Computed values

With r²SCAN+D4, we obtain for P2S3 in P21/m a V/N of 20 Å3/atom.
With HISS, we obtain for MgHf2C in R3m a V/N of 18 Å3/atom.